Computed values

CaLaFeSnO6 (No. 4) by r²SCAN+U, with HSE06's ε∞ => largest longitudinal piezoelectric voltage coefficient 16.3 mV m/N, largest coupling of a longitudinal thickness vibration 1.0 %, largest coupling of a shear thickness vibration 1.9 %, largest harvesting figure e31,f²/ε 1.1 GPa